DFT results

| formula | space group | case | expt. | theory | remark | result |
|---|---|---|---|---|---|---|
| TiAl₂Si | I-4m2, no. 119 | - | - | PBEsol+DMFT | - | electronic specific-heat coefficient γ 2.844 mJ/(mol K²) |
| YAu₂Si₂ | I4/mmm, no. 139 | - | - | r2SCAN | - | Cv(50 K) 49.5 J/(mol K); Cv(100 K) 80.5 J/(mol K); Cv(200 K) 107.0 J/(mol K); Cv(298 K) 115.5 J/(mol K); Cv(600 K) 122.5 J/(mol K); Cv(1000 K) 124.0 J/(mol K) |
| Cr₃Ta₈O₂₄ | Imm2, no. 44 | - | - | r2SCAN+U | - | energy above the convex hull 85 meV atom⁻¹; DOS(EF) 0.07 per eV per atom; γ_band 5.6 mJ/(mol K²); theoretical density 8.08 g cm⁻³; formation energy per atom including spin-orbit coupling -2.930 eV atom⁻¹ |
| WC-type RuB | - | at 6 GPa | - | PBEsol+DMFT | - | electronic specific-heat coefficient γ 1.334 mJ/(mol K²) |
| Sc₂Zn₂Ge₃ | C2/m, no. 12 | - | - | r2SCAN | - | energy above the convex hull 29 meV atom⁻¹; E_coh 3.74 eV atom⁻¹; DOS(EF) 0.30 per eV per atom; γ_band 4.97 mJ/(mol K²); theoretical density 5.64 g cm⁻³ |
| HfNiPt₆ | P4/mmm, no. 123 | - | - | r2SCAN | - | energy above the convex hull 16 meV atom⁻¹; E_coh 6.25 eV atom⁻¹; DOS(EF) 0.98 per eV per atom; γ_band 18.48 mJ/(mol K²); theoretical density 19.14 g cm⁻³; formation energy per atom including spin-orbit coupling -0.595 eV atom⁻¹ |
| rock-salt HfN | Fm-3m | - | Sommerfeld coefficient 2.72 mJ/(mol K²) (nearly stoichiometric composition) | r2SCAN | - | superconducting energy gap 2.1 meV; relative width of the superconducting gap distribution 51 %; London length λL 30 nm; coherence length 57 nm; Sommerfeld constant γ including the electron-phonon factor (1 + λ) 2.7 mJ/(K² mol of formula units); total DOS at the Fermi level (both spins) 0.30 per eV per atom |
| Sc₈RuCu₂ | C2/m, no. 12 | - | - | r2SCAN | - | energy above the convex hull 0.0 meV atom⁻¹; E_coh 4.47 eV atom⁻¹; DOS(EF) 0.43 per eV per atom; γ_band 11.0 mJ/(mol K²); theoretical density 4.39 g cm⁻³ |
| NaBNH5 | Pbca | - | - | r2SCAN+rVV10 | - | vibrational contribution to the entropy at 50 K 9.6 J/(mol K); vibrational contribution to the entropy at 100 K 30.4 J/(mol K); vibrational contribution to the entropy at 200 K 68.0 J/(mol K); vibrational contribution to the entropy at 298 K 98.4 J/(mol K); vibrational contribution to the entropy at 600 K 172.0 J/(mol K); vibrational contribution to the entropy at 1000 K 244.8 J/(mol K) |
| Hf3Ni2Ge3 | Cmcm | - | - | r2SCAN | - | energy above the convex hull 36 meV atom⁻¹; E_coh 5.74 eV atom⁻¹; DOS(EF) 0.44 per eV per atom; γ_band 8.24 mJ/(mol K²); theoretical density 11.38 g cm⁻³; formation energy per atom including spin-orbit coupling -0.738 eV atom⁻¹ |
| BaV₄O₉ | P2/c, no. 13 | - | - | r2SCAN+U | - | crystal density (300 K) 4.72 g cm⁻³; static-lattice bulk modulus 78 GPa; incompressibility at 0 K 75 GPa; incompressibility at 300 K 71 GPa; heat capacity at constant pressure (T = 300 K) 263 J/(mol K); heat capacity per unit mass at 300 K 0.542 J/g·K |
| LaCdTl | P6₃/mmc, no. 194 | - | - | r2SCAN | - | energy above the convex hull 57 meV atom⁻¹; E_coh 2.83 eV atom⁻¹; DOS(EF) 0.49 per eV per atom; γ_band 3.45 mJ/(mol K²); theoretical density 8.91 g cm⁻³; formation energy per atom including spin-orbit coupling -0.503 eV atom⁻¹ |
| non-crystalline Si₂₀Mg₇.₃P₇.₃O₆₅.₅ | - | - | - | r2SCAN+rVV10 | a learned potential made the glass | vibrational entropy (300 K) 1.77 k_B per atom; ZPVE 101 meV atom⁻¹ |
| Ba₅Si | C2/m, no. 12 | - | - | r2SCAN | - | energy above the convex hull 70 meV atom⁻¹; E_coh 2.63 eV atom⁻¹; DOS(EF) 0.59 per eV per atom; γ_band 8.40 mJ/(mol K²); theoretical density 3.60 g cm⁻³ |
| CoPd2Pt9 | P4/mmm | - | - | r2SCAN | - | energy above the convex hull 1 meV atom⁻¹; E_coh 5.41 eV atom⁻¹; DOS(EF) 1.31 per eV per atom; γ_band 37.1 mJ/(mol K²); theoretical density 18.77 g cm⁻³; formation energy per atom including spin-orbit coupling -0.068 eV atom⁻¹ |
| BiTiSbO₆ | P312, no. 149 | - | - | r2SCAN | - | vibrational contribution to the entropy at 50 K 18.0 J/(mol K); vibrational contribution to the entropy at 100 K 54.0 J/(mol K); vibrational contribution to the entropy at 200 K 124.2 J/(mol K); vibrational contribution to the entropy at 298 K 186.3 J/(mol K); vibrational contribution to the entropy at 600 K 321.3 J/(mol K); vibrational contribution to the entropy at 1000 K 430.2 J/(mol K) |